Calculated properties

| compound | space group | method | result |
|---|---|---|---|
| layered LCO | R-3m, No. 166 | PET-MAD-S 1.6+D3(BJ) (machine-learned potential) | cell volume (hexagonal axes) 94.47 Å³; number of formula units Z 3 |
| gamma-tungsten oxide (W<sub>18</sub>O<sub>49</sub>) | - | PBE+U | volume of the unit cell (Z = 1) 924.6 Å³ |
| LaPdP | I4<sub>1</sub>md, No. 109 | DFT (LDA) | conventional cell volume 242.1 Å³; number of formula units Z 4 |
| Na<sub>3</sub>Ba<sub>2</sub>SrAsSb<sub>2</sub> | Amm2, No. 38 | DFT-r2SCAN | cell volume 590.5 Å³; number of formula units Z 2; volume per atom 32.81 Å³ |
| Na<sub>2</sub>Mg<sub>2</sub>PAs | P4mm, No. 99 | PET-MAD-S 1.6 (machine-learned potential) | unit cell volume (6 atoms) 131.7 Å³ |
| Au<sub>5</sub>Zn<sub>3</sub> | P4/mmm, No. 123 | DFT-PBEsol | cell volume V 127.0 Å³; number of atoms in the cell 8 |
| AgRh<sub>3</sub> | Pm-3m, No. 221 | DFT-PBE | conventional cell volume (Z = 1) 59.98 Å³ |
| Sr<sub>2</sub>NiAuSn<sub>4</sub> | Amm2, No. 38 | DFT-r2SCAN | unit-cell volume (16 atoms) 414.4 Å³ |
| Na<sub>4</sub>Eu<sub>2</sub>SnAs<sub>4</sub> | Cc, No. 9 | PBE+U | unit-cell volume 1257 Å³; number of atoms in the cell 44 |
| Rb<sub>3</sub>NaSrCl<sub>6</sub> | R-3c, No. 167 | r2SCAN+rVV10 | conventional cell volume (hexagonal axes, 66 atoms) 2030 Å³ |
| Sr<sub>2</sub>RuCuO<sub>6</sub> | R3, No. 146 | DFT-PBEsol | unit cell volume (hexagonal axes) 357.7 Å³; number of formula units Z 3; volume per atom 11.92 Å³ |
| Cs<sub>2</sub>CdF<sub>5</sub> | P4/mmm, No. 123 | DFT-r2SCAN | volume of the conventional unit cell (Z = 1) 184.0 Å³ |
| MnFe<sub>4</sub>Al<sub>8</sub> | I4/mmm, No. 139 | DFT-r2SCAN | volume of the unit cell 361.7 Å³; number of formula units Z 2 |
| YCd4PO4 | P4/mmm | DFT-r2SCAN | conventional cell volume (Z = 1) 164.3 Å³ |
| ZrSe2 | P-3m1 | HSE06+D3 | conventional cell volume 71.25 Å³; number of atoms in the cell 3 |
| Mn<sub>2</sub>CoPo<sub>3</sub> | I-4m2, No. 119 | DFT-r2SCAN | unit-cell volume 394.1 Å³; number of atoms in the cell 12 |